monoclinic Cr$_{2}$O$_{16}$P$_{5}$ (P2/c) | r²SCAN+U shifted to the HSE06 gap | refractive index at 589 nm (at 29° from c): 1.31 | refractive index at 589 nm (along b): 1.59 | refractive index at 589 nm (at 30° from a): 1.80
Pd6Al5 (Immm) | r²SCAN | absorption of a small sphere in water (400 to 700 nm): 32 μm²/μm³ | absorption of a small sphere in water (700 to 1350 nm): 3.6 μm²/μm³
tetragonal GeLi$_{2}$RaSe$_{4}$ (I-42m) | rVV10 | volume: 27.5 Å³ per atom
farringtonite-type Co3(PO4)2 (P21/c) | r²SCAN+U | mean Bader basin volume (Co): 10.6 Å³ | mean Bader basin volume (P): 2.8 Å³ | mean Bader basin volume (O): 15.1 Å³
tetragonal Ba$_{2}$Ga$_{5}$Zn$_{3}$ (P-4m2) | r²SCAN | mean Bader basin volume (Ba): 26.1 Å³ | mean Bader basin volume (Zn): 20.0 Å³ | mean Bader basin volume (Ga): 21.7 Å³
BaCu2SnSe3S (P1) | r²SCAN+rVV10 | energy above hull: 35 meV/atom | cohesive energy: 4.01 eV/atom | density: 5.27 g/cm³ | formation energy with spin-orbit coupling: -0.862 eV/atom
CrB-type BNi (111) surface, ISPIN = 1 | r²SCAN | surface energy: 1.69 J/m²
hexagonal CuSiTm (10-12) surface (P6$_{3}$/mmc), CuSi-terminated, with 2 Tm beneath | r²SCAN | work function: 3.33 eV
amorphous HfO$_{2}$–Al$_{2}$O$_{3}$–ZrO$_{2}$ (66.7 mol% HfO$_{2}$, 11.1 mol% Al$_{2}$O$_{3}$, 22.2 mol% ZrO$_{2}$) | r²SCAN+rVV10 (remark: a learned potential made the glass) | density: 7.820 g/cm³ | Young's modulus: 154.735 GPa | mean coordination of the cations: 6.187 | mean bond length: 2.072 Å | formation energy: -3.626 eV/atom
monoclinic Li$_{3}$O$_{4}$V (P2/c), -2% strain applied along the [010] axis | HSE | longest distance from V to its first shell of neighbours: 1.851 Å | mean transverse strain: 0.339 %
TaNb3C4 (Cmmm) | r²SCAN | states at the Fermi level per eV per atom of its element (Ta 5d): 0.35 | states at the Fermi level per eV per atom of its element (Nb 4d): 0.53 | states at the Fermi level per eV per atom of its element (C 2p): 0.15
trigonal Se$_{3}$Y$_{2}$ (P-3m1), +2.25% shear, axes [1-100] and [0001] | LDA | calculated band gap: 0.90 eV